Computed values

At the HSE06 level, YK2BiSeS3 (space group Pm, no. 6) shows a calculated energy gap of 2.69 eV.